Calculated properties

Q: What does r2SCAN+U give for Sr4ScMoO8 in #10?
A: The density is 5.09 g/cm³.

Q: What does r²SCAN give for CaLa2O2 in I4/mmm?
A: The density is 3.82 g/cm³, the energy above competing phases is 87 meV/atom, the cohesive energy is 5.55 eV/atom and the states at Fermi level is 0.53 per eV per atom.

Task: estimate the r2SCAN+rVV10 result for Sc3TiRh4BiTe3 in P-43m.
Answer: density 8.09 g/cm³, energy above competing phases -12 meV/atom and cohesive energy 5.31 eV/atom

Task: estimate the r²SCAN result for Al2Se3 in #9.
Answer: density 3.81 g/cm³ and cohesive energy 3.96 eV/atom
As measured, it has a density of 3.91 g/cm³ (monoclinic). As measured, Al2Se3 (phase not stated) has a cohesive energy of 3.93 eV per atom (heats of formation).

Q: What does r²SCAN give for Ca2ScO3 in #71?
A: The density is 3.79 g/cm³, the energy above competing phases is 92 meV/atom, the cohesive energy is 5.92 eV/atom and the states at Fermi level is 0.28 per eV per atom.

Q: What does r2SCAN+rVV10 give for amorphous 59.2SiO2·27.5Al2O3·13.4B2O3 (remark: a learned potential made the glass)?
A: The density is 2.401 g/cm³, the Young's modulus is 77.132 GPa, the mean coordination of the cations is 3.916, the mean bond length is 1.650 Å and the formation energy is -2.942 eV/atom.

Task: estimate the r2SCAN+rVV10 result for In2V2Te5 in #186.
Answer: density 6.23 g/cm³, energy above competing phases 43 meV/atom and cohesive energy 3.55 eV/atom

Q: What does r²SCAN give for BaSr(O2)2 in #12?
A: The density is 5.13 g/cm³, the energy above competing phases is 37 meV/atom and the cohesive energy is 4.59 eV/atom.

Q: What does r²SCAN give for InMo3F12 in R-3m?
A: The density is 3.12 g/cm³, the energy above competing phases is 31 meV/atom and the cohesive energy is 4.46 eV/atom.

Q: What does r2SCAN+rVV10 give for CsSmTe2 in #194?
A: The density is 5.55 g/cm³ and the energy above competing phases is -85 meV/atom.

Q: What does r²SCAN give for BiCu3S4 in Pmn21?
A: The density is 5.44 g/cm³, the energy above competing phases is 39 meV/atom, the cohesive energy is 3.51 eV/atom and the states at Fermi level is 0.78 per eV per atom.

Q: What does r2SCAN+U+rVV10 give for CdMnGeO4 in #62?
A: The density is 5.65 g/cm³ and the energy above competing phases is 10 meV/atom.